{"compound": "monoclinic YSb3S6 (001) surface", "space_group": "#11", "method": "r2SCAN+rVV10", "surface energy γ [J m⁻²]": 0.27}